Calculated properties

Au2 Pr1 Si2 (space group I4/mmm) by r2SCAN -> L* value 76, a* 1, b* coordinate in CIELAB colour space -1, chroma (C*ab) 2
O7 Sc3 Ta1 (space group C2221), n-type conduction by r2SCAN + SOC -> S at carrier concentration 1e+18 cm⁻³ and T = 600 K -735 uV/K, S at carrier concentration 1e+19 cm⁻³ and T = 600 K -537 uV/K, S at carrier concentration 1e+20 cm⁻³ and T = 600 K -342 uV/K, S at carrier concentration 1e+21 cm⁻³ and T = 600 K -164 uV/K
Th2Hg3Sn3 (space group Pmmm) by r2SCAN -> bandwidth of hyperbolic dispersion 0.00 eV, mean imaginary part of the interband dielectric function from 800 to 2500 nm 52
K2PdS2 (space group Pbam), (100) surface, 10.2 Å film by PBEsol -> conduction band minimum below the vacuum level 3.53 eV
Pt3 S8 V2 (space group Pbam) by r2SCAN -> E_f -0.72 eV atom⁻¹
Pca21 HfO2(210) on monolayer WSe2 by r2SCAN+rVV10 (remark: this method missed its lab check) -> out-of-plane ε∞ of the film 4.71
In1 Pd9 Sn2 (space group P4/mmm) by r2SCAN -> principal component of the electric field gradient at the indium site 0.79 ×10²¹ V/m², EFG asymmetry parameter η at the In site 0.00, magnitude of e²qQ/h at the In site 14.7 MHz, max. NQR freq. (In) 2.45 MHz, principal component of the electric field gradient at the tin site -0.28 ×10²¹ V/m², EFG asymmetry parameter η at the Sn site 0.00
MoTe2/MoxW1−xS2 (x = 0.75) vdW heterojunction by HSE06 with r2SCAN's spin-orbit shift -> theoretical bandgap of Mo0.75W0.25S2 2.06 eV, theoretical bandgap of MoTe2 1.37 eV
Bi1 Np1 Pd1 (space group F-43m) by r2SCAN+rVV10 -> Fermi-level DOS including spin-orbit effects 0.06 per eV per atom
Ca2 Ir1 Sr1 (space group Pnma) by r2SCAN -> L* value 75, a* 2, b* coordinate in CIELAB colour space 1, chroma (C*ab) 2
Sc2Pt3Si2 (space group Pbam), holes by r2SCAN + SOC (remark: The undoped crystal's own electrons and holes change the coefficient by 10 μV/K or more up to 10²¹ per cm³ at 300 K, up to 10²¹ at 600 K and up to 10²¹ at 900 K, and the second set's often at heavier doping and lower temperature too. Those values hang on the overlap, and on giving electrons and holes the same relaxation time. HSE06 gives these bands no gap) -> S at carrier concentration 1e+18 cm⁻³ and T = 900 K 10 uV/K, S at carrier concentration 1e+19 cm⁻³ and T = 900 K 10 uV/K, S at carrier concentration 1e+20 cm⁻³ and T = 900 K 10 uV/K, S at carrier concentration 1e+21 cm⁻³ and T = 900 K 9 uV/K
Li4Tl3Sn (space group I4/mmm) by r2SCAN -> principal component of the electric field gradient at the lithium site 0.04 ×10²¹ V/m², EFG asymmetry parameter η at the Li site 0.26, magnitude of e²qQ/h at the Li site 0.043 MHz, max. NQR freq. (Li) 0.022 MHz, principal component of the electric field gradient at the tin site 6.88 ×10²¹ V/m², EFG asymmetry parameter η at the Sn site 0.00
Ca5V3O13 (space group P63/m) by r2SCAN shifted to the HSE06 gap -> direct absorption onset at α = 1 μm⁻¹ 3.46 eV, theoretical optical absorption onset relative to Eg 0.05 eV, direct absorption onset at α = 10 μm⁻¹ 5.92 eV, direct absorption coefficient at 589 nm 0.00 per μm, ideal PCE at 0.5 μm absorber thickness (direct transitions only) 1.1 %
La3 O3 S1 (space group R-3) by r2SCAN -> vibrational contribution to the free energy at 50 K 43 meV/atom, vibrational contribution to the free energy at 100 K 40 meV/atom, vibrational contribution to the free energy at 200 K 26 meV/atom, vibrational contribution to the free energy at 298 K 2 meV/atom, vibrational contribution to the free energy at 600 K -112 meV/atom, vibrational contribution to the free energy at 1000 K -322 meV/atom
zeta-Nb2O5 by r2SCAN -> bulk modulus B 122 GPa
Rh2 Sc1 Ti1 (space group P4/mmm) by PBEsol -> crystal density 8.062 g cm⁻³, ⟨dNN⟩ 2.680 Å, unit cell dimension a 3.036 Å, lattice parameter c 6.672 Å, mean bond length between the Rh site and its 13 nearest neighbours 2.845 Å
N1 O3 Zr8 (space group C2/m) by r2SCAN -> number of electrons outside the atoms per formula unit 0.77
Mo2 N6 Sr3 (space group Imm2) by r2SCAN -> upper bound on the polar well depth 12.4 meV/atom, energy difference ΔE (non-polar reference minus polar structure) 12.4 meV/atom
Ga2 Ge4 Mn6 Sc1 (space group P-6m2) by r2SCAN -> E_f -0.27 eV atom⁻¹
Cd1 Cu2 Ge1 S2 Se2 (space group Fmm2), -3.6% biaxial strain parallel to (001), zero out-of-plane strain by CAM-B3LYP -> min. optical phonon freq. at Γ (imag. as negative) 56.10 cm^-1
Cu8 Ge1 O16 Si3 (space group C222), double counting: following, bands: r2scan, kelvin: 600 by r2SCAN+DMFT at 600 K, paramagnetic -> largest long-lived local moment along one axis in paramagnetic DMFT 0.86 Bohr magnetons
β-Ga2O3 by PBEsol -> unit cell dimension a 12.278 Å, b 3.047 Å, lattice parameter c 5.811 Å, lattice angle β 103.72 degrees [observed: a = 4.982, c = 13.433 Å (298 K, on the paper's own axes)]
C20H8CoN6S8 (space group P-1) by r2SCAN+rVV10 -> 24 component of the elastic stiffness tensor in Voigt notation -0.9 GPa, 25 component of the elastic stiffness tensor in Voigt notation -2.7 GPa, 26 component of the elastic stiffness tensor in Voigt notation 0.7 GPa, 34 component of the elastic stiffness tensor in Voigt notation 7.2 GPa, 35 component of the elastic stiffness tensor in Voigt notation -2.9 GPa, 36 component of the elastic stiffness tensor in Voigt notation -2.2 GPa
In3 Ni8 Sc1 (space group P3m1) by r2SCAN -> Sc 3d PDOS at EF (states/eV/Sc atom) 0.34, Ni 3d PDOS at EF (states/eV/Ni atom) 0.92, In 5s PDOS at EF (states/eV/In atom) 0.11, In 5p PDOS at EF (states/eV/In atom) 0.27
Al1 Au2 Ni1 O6 (space group C2/c) by r2SCAN+U shifted to the HSE06 gap -> n(589 nm) nearly ⊥ ab 2.51, refractive index along the b axis at 589 nm 3.05, n (λ = 589 nm, E at 3° to a) 3.06
Pt1 Ti3 (space group Pm-3n) by r2SCAN -> intermediate-to-maximum principal plasma frequency ratio 0.95, solar absorption efficiency of a flat surface 37 %, daylight transmittance at a film thickness of 10 nm 21 %, plasmonic figure of merit −ε′/ε″ at 633 nm 0.41, reflectivity at 633 nm 67 %, difference in reflectivity between polarization directions at a wavelength of 633 nm 0 points
Ba17 Cr12 Hg1 S36 (space group P1) by HSE06 -> mean atomic volume 23.8 Å³/atom
Al3 Pt1 Ti2 (space group P3m1) by r2SCAN-L -> E_f -0.33 eV atom⁻¹
Pt1 Si1 Zn2 (space group P63/mmc) by r2SCAN+SOC -> mean density of states in a window of roughly ±0.2 eV centred on EF 0.198 states/eV per atom
Co1 Ge1 La1 (space group P4/nmm) by r2SCAN -> slope of ln(magnetic moment) vs. ln(volume) 1.14, incompressibility K 61.4 GPa
chalcopyrite CuGaSe2, Se_i, in the growth environment that most promotes this defect by r2SCAN with HSE06 band edges -> ΔEf(q = +1) with the Fermi energy at the VBM 2.32 eV, ΔEf(q = 0) with the Fermi energy at the VBM 2.62 eV, ΔEf(q = -1) with the Fermi energy at the VBM 4.39 eV, ΔEf(q = -2) with the Fermi energy at the VBM 5.88 eV
La2 Li1 O6 V1 (space group P-1) by r2SCAN (remark: without LO-TO splitting) -> ω_max(Γ) 882 cm^-1